Compound, Space group, Functional, Unit cell volume [Å³], Number of formula units Z
V₂S₃Te, #156, rev-vdW-DF2, 227.2, 2